First-principles data

Mg<sub>2</sub>ScNbO<sub>6</sub> (R3, no. 146), electron carriers / HSE06 + SOC / S at carrier concentration 1e+18 cm⁻³ and T = 600 K -847 uV/K / S at carrier concentration 1e+19 cm⁻³ and T = 600 K -648 uV/K / S at carrier concentration 1e+20 cm⁻³ and T = 600 K -450 uV/K / S at carrier concentration 1e+21 cm⁻³ and T = 600 K -255 uV/K
boron subphosphide (R-3m, no. 166), electron carriers / r2SCAN + SOC / S at carrier concentration 1e+18 cm⁻³ and T = 600 K -581 uV/K / S at carrier concentration 1e+19 cm⁻³ and T = 600 K -384 uV/K / S at carrier concentration 1e+20 cm⁻³ and T = 600 K -196 uV/K / S at carrier concentration 1e+21 cm⁻³ and T = 600 K -67 uV/K
PtGa (P213), holes / HSE06 + SOC / S at carrier concentration 1e+18 cm⁻³ and T = 600 K 31 uV/K / S at carrier concentration 1e+19 cm⁻³ and T = 600 K 31 uV/K / S at carrier concentration 1e+20 cm⁻³ and T = 600 K 31 uV/K / S at carrier concentration 1e+21 cm⁻³ and T = 600 K 30 uV/K
LuBiO<sub>3</sub> (C2/c, no. 15), electron carriers / r2SCAN + SOC / S at carrier concentration 1e+18 cm⁻³ and T = 600 K -563 uV/K / S at carrier concentration 1e+19 cm⁻³ and T = 600 K -366 uV/K / S at carrier concentration 1e+20 cm⁻³ and T = 600 K -187 uV/K / S at carrier concentration 1e+21 cm⁻³ and T = 600 K -76 uV/K
orthorhombic palladium diselenide, electron carriers / HSE06 + SOC / S at carrier concentration 1e+18 cm⁻³ and T = 600 K -494 uV/K / S at carrier concentration 1e+19 cm⁻³ and T = 600 K -381 uV/K / S at carrier concentration 1e+20 cm⁻³ and T = 600 K -195 uV/K / S at carrier concentration 1e+21 cm⁻³ and T = 600 K -68 uV/K
inverse spinel magnesium gallate (P4<sub>1</sub>22, no. 91), holes / r2SCAN + SOC / S at carrier concentration 1e+18 cm⁻³ and T = 600 K 810 uV/K / S at carrier concentration 1e+19 cm⁻³ and T = 600 K 611 uV/K / S at carrier concentration 1e+20 cm⁻³ and T = 600 K 414 uV/K / S at carrier concentration 1e+21 cm⁻³ and T = 600 K 226 uV/K
trigonal potassium hexafluorogermanate, electron carriers / HSE06 + SOC / S at carrier concentration 1e+18 cm⁻³ and T = 600 K -522 uV/K / S at carrier concentration 1e+19 cm⁻³ and T = 600 K -326 uV/K / S at carrier concentration 1e+20 cm⁻³ and T = 600 K -146 uV/K
Lu2O2S (P-3m1), holes / HSE06 + SOC / S at carrier concentration 1e+18 cm⁻³ and T = 600 K 659 uV/K / S at carrier concentration 1e+19 cm⁻³ and T = 600 K 462 uV/K / S at carrier concentration 1e+20 cm⁻³ and T = 600 K 270 uV/K / S at carrier concentration 1e+21 cm⁻³ and T = 600 K 105 uV/K
KCu<sub>2</sub>NbS<sub>4</sub> (Ama2, no. 40), electron carriers / r2SCAN + SOC / S at carrier concentration 1e+18 cm⁻³ and T = 600 K -756 uV/K / S at carrier concentration 1e+19 cm⁻³ and T = 600 K -558 uV/K / S at carrier concentration 1e+20 cm⁻³ and T = 600 K -360 uV/K / S at carrier concentration 1e+21 cm⁻³ and T = 600 K -159 uV/K
DyMoB4 (Pbam), electrons / HSE06 hybrid DFT / S at carrier concentration 1e+18 cm⁻³ and T = 600 K -218 uV/K / S at carrier concentration 1e+19 cm⁻³ and T = 600 K -448 uV/K / S at carrier concentration 1e+20 cm⁻³ and T = 600 K -275 uV/K / S at carrier concentration 1e+21 cm⁻³ and T = 600 K -111 uV/K
RhSbS<sub>4</sub> (C2/m, no. 12), holes / r2SCAN + SOC (remark: The undoped crystal's own electrons and holes change the coefficient by 10 μV/K or more up to 10¹⁸ per cm³ at 900 K, and the second set's often at heavier doping and lower temperature too. Those values hang on the gap, and on giving electrons and holes the same relaxation time. r2SCAN usually makes a gap too narrow. HSE06 gives these bands a gap of 1.69 eV) / S at carrier concentration 1e+18 cm⁻³ and T = 600 K 781 uV/K / S at carrier concentration 1e+19 cm⁻³ and T = 600 K 582 uV/K / S at carrier concentration 1e+20 cm⁻³ and T = 600 K 384 uV/K / S at carrier concentration 1e+21 cm⁻³ and T = 600 K 190 uV/K
BaZnS<sub>2</sub> (Pnma, no. 62), electron carriers / r2SCAN + SOC / S at carrier concentration 1e+18 cm⁻³ and T = 600 K -495 uV/K / S at carrier concentration 1e+19 cm⁻³ and T = 600 K -300 uV/K / S at carrier concentration 1e+20 cm⁻³ and T = 600 K -129 uV/K
Ca<sub>3</sub>SnTe<sub>4</sub> (P4/mmm, no. 123), holes / r2SCAN + SOC (remark: The undoped crystal's own electrons and holes change the coefficient by 10 μV/K or more up to 10¹⁸ per cm³ at 900 K, and the second set's often at heavier doping and lower temperature too. Those values hang on the gap, and on giving electrons and holes the same relaxation time. r2SCAN usually makes a gap too narrow. HSE06 gives these bands a gap of 0.86 eV) / S at carrier concentration 1e+18 cm⁻³ and T = 600 K 446 uV/K / S at carrier concentration 1e+19 cm⁻³ and T = 600 K 251 uV/K / S at carrier concentration 1e+20 cm⁻³ and T = 600 K 78 uV/K
jadeite (NaAlSi<sub>2</sub>O<sub>6</sub>), electron carriers / HSE06 + SOC / S at carrier concentration 1e+18 cm⁻³ and T = 600 K -476 uV/K / S at carrier concentration 1e+19 cm⁻³ and T = 600 K -281 uV/K / S at carrier concentration 1e+20 cm⁻³ and T = 600 K -111 uV/K
Ca<sub>6</sub>ZrS<sub>8</sub> (Fm-3m, no. 225), holes / r2SCAN + SOC / S at carrier concentration 1e+18 cm⁻³ and T = 600 K 690 uV/K / S at carrier concentration 1e+19 cm⁻³ and T = 600 K 492 uV/K / S at carrier concentration 1e+20 cm⁻³ and T = 600 K 300 uV/K / S at carrier concentration 1e+21 cm⁻³ and T = 600 K 134 uV/K
silver pyrosulfate (P-1, no. 2), electron carriers / HSE06 + SOC / S at carrier concentration 1e+18 cm⁻³ and T = 600 K -496 uV/K / S at carrier concentration 1e+19 cm⁻³ and T = 600 K -300 uV/K / S at carrier concentration 1e+20 cm⁻³ and T = 600 K -126 uV/K
ZnAl2S4 (Fd-3m), electrons / HSE06 + SOC / S at carrier concentration 1e+18 cm⁻³ and T = 600 K -566 uV/K / S at carrier concentration 1e+19 cm⁻³ and T = 600 K -369 uV/K / S at carrier concentration 1e+20 cm⁻³ and T = 600 K -184 uV/K / S at carrier concentration 1e+21 cm⁻³ and T = 600 K -63 uV/K
C<sub>16</sub>H<sub>24</sub>AgKN<sub>4</sub>O<sub>12</sub> (I4/m, no. 87), electron carriers / HSE06 + SOC (remark: The electrons are so heavy that they may hop rather than move in bands, which the calculation assumes) / S at carrier concentration 1e+18 cm⁻³ and T = 600 K -709 uV/K / S at carrier concentration 1e+19 cm⁻³ and T = 600 K -511 uV/K / S at carrier concentration 1e+20 cm⁻³ and T = 600 K -310 uV/K
Ba<sub>3</sub>Lu<sub>2</sub>O<sub>6</sub> (I4/mmm, no. 139), electron carriers / r2SCAN + SOC / S at carrier concentration 1e+18 cm⁻³ and T = 600 K -605 uV/K / S at carrier concentration 1e+19 cm⁻³ and T = 600 K -406 uV/K / S at carrier concentration 1e+20 cm⁻³ and T = 600 K -209 uV/K / S at carrier concentration 1e+21 cm⁻³ and T = 600 K -43 uV/K
cuprous oxide (Imma, no. 74), electron carriers / HSE06 + SOC / S at carrier concentration 1e+18 cm⁻³ and T = 600 K -355 uV/K / S at carrier concentration 1e+19 cm⁻³ and T = 600 K -171 uV/K / S at carrier concentration 1e+20 cm⁻³ and T = 600 K -60 uV/K
CdCl2-type CdBr2 (R-3m), holes / r2SCAN + SOC / S at carrier concentration 1e+18 cm⁻³ and T = 600 K 820 uV/K / S at carrier concentration 1e+19 cm⁻³ and T = 600 K 622 uV/K / S at carrier concentration 1e+20 cm⁻³ and T = 600 K 424 uV/K / S at carrier concentration 1e+21 cm⁻³ and T = 600 K 228 uV/K
Cs2ZrO3 (Cmcm), electrons / HSE06 + SOC / S at carrier concentration 1e+18 cm⁻³ and T = 600 K -622 uV/K / S at carrier concentration 1e+19 cm⁻³ and T = 600 K -424 uV/K / S at carrier concentration 1e+20 cm⁻³ and T = 600 K -236 uV/K / S at carrier concentration 1e+21 cm⁻³ and T = 600 K -78 uV/K
CaYAgSe<sub>3</sub> (P2<sub>1</sub>/m, no. 11), holes / r2SCAN + SOC (remark: The undoped crystal's own electrons and holes change the coefficient by 10 μV/K or more up to 10¹⁸ per cm³ at 900 K, and the second set's often at heavier doping and lower temperature too. Those values hang on the gap, and on giving electrons and holes the same relaxation time. r2SCAN usually makes a gap too narrow. HSE06 gives these bands a gap of 1.52 eV) / S at carrier concentration 1e+18 cm⁻³ and T = 600 K 611 uV/K / S at carrier concentration 1e+19 cm⁻³ and T = 600 K 413 uV/K / S at carrier concentration 1e+20 cm⁻³ and T = 600 K 218 uV/K / S at carrier concentration 1e+21 cm⁻³ and T = 600 K 47 uV/K
MgHfN<sub>2</sub> (Pnma, no. 62), holes / r2SCAN + SOC / S at carrier concentration 1e+18 cm⁻³ and T = 600 K 529 uV/K / S at carrier concentration 1e+19 cm⁻³ and T = 600 K 333 uV/K / S at carrier concentration 1e+20 cm⁻³ and T = 600 K 153 uV/K / S at carrier concentration 1e+21 cm⁻³ and T = 600 K 52 uV/K
Sr<sub>4</sub>BiNTe (I4mm, no. 107), holes / HSE06 + SOC / S at carrier concentration 1e+18 cm⁻³ and T = 600 K 497 uV/K / S at carrier concentration 1e+19 cm⁻³ and T = 600 K 304 uV/K / S at carrier concentration 1e+20 cm⁻³ and T = 600 K 146 uV/K / S at carrier concentration 1e+21 cm⁻³ and T = 600 K 44 uV/K
S<sub>4</sub>I<sub>2</sub>O<sub>15</sub> (P1, no. 1), electron carriers / r2SCAN + SOC / S at carrier concentration 1e+18 cm⁻³ and T = 600 K -721 uV/K / S at carrier concentration 1e+19 cm⁻³ and T = 600 K -522 uV/K / S at carrier concentration 1e+20 cm⁻³ and T = 600 K -322 uV/K / S at carrier concentration 1e+21 cm⁻³ and T = 600 K -110 uV/K
HfP<sub>2</sub>S<sub>6</sub> (Fdd2, no. 43), holes / HSE06 + SOC / S at carrier concentration 1e+18 cm⁻³ and T = 600 K 729 uV/K / S at carrier concentration 1e+19 cm⁻³ and T = 600 K 530 uV/K / S at carrier concentration 1e+20 cm⁻³ and T = 600 K 332 uV/K / S at carrier concentration 1e+21 cm⁻³ and T = 600 K 132 uV/K
CsBa<sub>2</sub>Nb<sub>3</sub>O<sub>10</sub> (P4/mmm, no. 123), holes / HSE06 + SOC / S at carrier concentration 1e+18 cm⁻³ and T = 600 K 691 uV/K / S at carrier concentration 1e+19 cm⁻³ and T = 600 K 493 uV/K / S at carrier concentration 1e+20 cm⁻³ and T = 600 K 297 uV/K / S at carrier concentration 1e+21 cm⁻³ and T = 600 K 133 uV/K
scheelite-type LiBiF<sub>4</sub>, holes / r2SCAN + SOC / S at carrier concentration 1e+18 cm⁻³ and T = 600 K 757 uV/K / S at carrier concentration 1e+19 cm⁻³ and T = 600 K 559 uV/K / S at carrier concentration 1e+20 cm⁻³ and T = 600 K 361 uV/K / S at carrier concentration 1e+21 cm⁻³ and T = 600 K 166 uV/K
Sc<sub>4</sub>O<sub>4</sub>Se<sub>3</sub> (Amm2, no. 38), holes / r2SCAN + SOC (remark: The undoped crystal's own electrons and holes change the coefficient by 10 μV/K or more up to 10¹⁸ per cm³ at 900 K, and the second set's often at heavier doping and lower temperature too. Those values hang on the gap, and on giving electrons and holes the same relaxation time. r2SCAN usually makes a gap too narrow. HSE06 gives these bands a gap of 1.39 eV) / S at carrier concentration 1e+18 cm⁻³ and T = 600 K 638 uV/K / S at carrier concentration 1e+19 cm⁻³ and T = 600 K 441 uV/K / S at carrier concentration 1e+20 cm⁻³ and T = 600 K 250 uV/K / S at carrier concentration 1e+21 cm⁻³ and T = 600 K 78 uV/K
Ag2CdSnS4 (Pmn21), electrons / r2SCAN + SOC (remark: The undoped crystal's own electrons and holes change the coefficient by 10 μV/K or more up to 10¹⁸ per cm³ at 900 K, and the second set's often at heavier doping and lower temperature too. Those values hang on the gap, and on giving electrons and holes the same relaxation time. r2SCAN usually makes a gap too narrow. HSE06 gives these bands a gap of 1.41 eV) / S at carrier concentration 1e+18 cm⁻³ and T = 600 K -343 uV/K / S at carrier concentration 1e+19 cm⁻³ and T = 600 K -163 uV/K / S at carrier concentration 1e+20 cm⁻³ and T = 600 K -54 uV/K
BaSr<sub>5</sub>Te<sub>6</sub> (C2/m, no. 12), electron carriers / HSE06 + SOC / S at carrier concentration 1e+18 cm⁻³ and T = 600 K -569 uV/K / S at carrier concentration 1e+19 cm⁻³ and T = 600 K -371 uV/K / S at carrier concentration 1e+20 cm⁻³ and T = 600 K -183 uV/K / S at carrier concentration 1e+21 cm⁻³ and T = 600 K -50 uV/K